Calculations on cubic Cd₂As₂O₇ (cadmium diarsenate) (space group Fd3̄m, #227) with DFT-HSE06 yield a total spin moment per formula unit of 0.00 μB. With DFT-r2SCAN, we obtain for hexagonal Sc₂WOs₃ (space group P6₃/mmc, #194) a magnetic moment of 0.00 μB/formula unit.